YMo5 intermetallic in P4/mmm, tetragonal was studied in HSE06, where its theoretical energy gap equals 0.00 eV.